[r²SCAN] tetragonal Mn2VGa (P4/mmm): convex hull distance ΔE_hull = 25 meV atom⁻¹, cohesive energy Ec = 3.78 eV per atom, electronic DOS g(EF) = 0.40 per eV per atom, unenhanced Sommerfeld coefficient γ = 3.80 mJ/(mol K²), ρ_calc = 6.80 g cm⁻³
[r²SCAN] tetragonal Ru4Al3B2 (P4/mmm): Cv (T = 50 K) = 20.7 J/(mol K), Cv (T = 100 K) = 76.5 J/(mol K), Cv (T = 200 K) = 152.1 J/(mol K), Cv (T = 298 K) = 184.5 J/(mol K), Cv (T = 600 K) = 213.3 J/(mol K), Cv (T = 1000 K) = 220.5 J/(mol K)